First-principles data

V2SSe3 (P3m1)
functional: r2SCAN+rVV10
remark: another spin order may be lower
net moment per formula unit: 1.91 μB

La₄Lu (Immm)
functional: r2SCAN meta-GGA
net moment per formula unit: 0.00 μB

Sc3Ti2Zn3 (Immm)
functional: r2SCAN meta-GGA
net moment per formula unit: 0.00 μB

ScN (scandium(III) nitride) (Cmcm)
functional: DFT (PBE)
net moment per formula unit: 0.00 μB

CrB-type strontium monosilicide (Cmcm)
functional: r2SCAN+rVV10
net moment per formula unit: 0.00 μB

Mn₇SbO₁₂ (Cm)
functional: PBE+U
remark: another spin order may be lower
net moment per formula unit: 28.0 μB

In₂WO₇ (C2/c)
functional: r2SCAN+rVV10
net moment per formula unit: 0.00 μB

MoFe4 (P-1)
functional: r2SCAN meta-GGA
remark: doubtful; another spin order may be lower
net moment per formula unit: 8.96 μB

ScTi₇O₁₂ (Pca2₁)
functional: r2SCAN meta-GGA
net moment per formula unit: 4.99 μB

hexagonal ferrous telluride (P6₃/mmc)
functional: PBE+D2
remark: other calculations of this phase find no net moment
net moment per formula unit: 1.95 μB

Y₃C₁₂P₂ (P3̄m1)
functional: rev-vdW-DF2
net moment per formula unit: 0.00 μB

TiCr2Te6 (C2/m)
functional: rVV10
net moment per formula unit: 5.08 μB

Gd₄N₂SeS₂ (C2/m)
functional: r2SCAN meta-GGA
net moment per formula unit: 0.00 μB

GaGeSbO6 (P42nm)
functional: HSE06 hybrid DFT
net moment per formula unit: 0.00 μB

LiIrH8 (I-4)
functional: r2SCAN meta-GGA
net moment per formula unit: 0.00 μB

Lu₂RuCu₃Si₄ (P4̄m2)
functional: r2SCAN meta-GGA
net moment per formula unit: 0.00 μB

Sc₂Co (I4/mcm)
functional: revTPSS
net moment per formula unit: 0.00 μB

AgSnF3 (R3c)
functional: r2SCAN+rVV10
net moment per formula unit: 0.00 μB

Mn₂TaNbO₈ (P2)
functional: HSE06 hybrid DFT
remark: another spin order may be lower
net moment per formula unit: 8.00 μB

L12 CrPt₃
functional: rev-vdW-DF2
net moment per formula unit: 2.69 μB

MoReSe4 (P-6m2)
functional: DFT-LDA
net moment per formula unit: 0.00 μB

Cu₂MoTe₅ (P2)
functional: r2SCAN+rVV10
net moment per formula unit: 0.00 μB

KBaTa₂O₆ (P4/mmm)
functional: r2SCAN meta-GGA
net moment per formula unit: 0.00 μB

gamma-titanium monoaluminide
functional: r2SCANh
remark: in its own antiferromagnetic order
net moment per formula unit: 0.00 μB

Bi₉VO₁₆ (P4̄)
functional: r2SCAN meta-GGA
net moment per formula unit: 0.00 μB

CoAlGe (P4/nmm)
functional: r2SCAN+SOC
remark: other calculations of this phase find no net moment
net moment per formula unit: 0.58 μB

Ti₆MnGe₂ (P6̄2m)
functional: r2SCAN meta-GGA
net moment per formula unit: 2.85 μB

TlSe-type thallium indium telluride
functional: HSEsol
net moment per formula unit: 0.00 μB

Mg₃TeSe₂ (Cc)
functional: r2SCAN+rVV10
net moment per formula unit: 0.00 μB

Mn₃As₂ (P3̄m1)
functional: r2SCAN+rVV10
net moment per formula unit: 0.00 μB

ScGa₁₇O₁₈(AsO₄)₆ (P1)
functional: r2SCANh
net moment per formula unit: 0.00 μB

Pb₂OsBr₆ (Fm3̄m)
functional: r2SCAN+rVV10
net moment per formula unit: 0.00 μB